Simulation summary

- pilsenite (Bi<sub>4</sub>Te<sub>3</sub>): HSE06, intrinsic part, bands filled at 300 K spin Hall conductivity σ<sub>SH</sub> from the HSE06 hybrid functional 510 ħ/e S/cm, SHC for spin along the spin-current direction (HSE06) 235 ħ/e S/cm